At the r²SCAN with the coupling to phonons level, Ir5In2Sn5 (I4mm) shows a γ (r2SCAN) of 24.45 mJ/(mol K²).

According to r²SCAN with the coupling to phonons, ScPt2Ge (Cmcm) has a γ (r2SCAN) of 3.60 mJ/(mol K²).

According to r²SCAN with the coupling to phonons, SrCa3Al3Si5 (P3m1) has a γ (r2SCAN) of 12.72 mJ/(mol K²).

According to r²SCAN with the coupling to phonons, Hf5ZrC4 (C2/m) has a γ (r2SCAN) of 42.13 mJ/(mol K²).